Calculations on LaRuC2 (P41) with DFT-PBEsol yield a unit cell volume of 233.6 Å³ and a number of atoms in the cell of 16. With DFT-r2SCAN, we obtain for ruthenium diselenide (RuSe$_2$) (Pa-3, #205) a unit cell volume of 212.9 Å³ and a number of atoms in the cell of 12. Calculations on double perovskite AgAsCl$_6$Cs$_2$ with SevenNet-0 (machine-learned potential) yield a unit cell volume of 1194 Å³ and a number of atoms in the cell of 40. Calculations on Ba$_2$InSe$_5$Y (Cmc2$_1$, #36) with r2SCANh yield a unit cell volume of 1093 Å³ and a number of atoms in the cell of 36.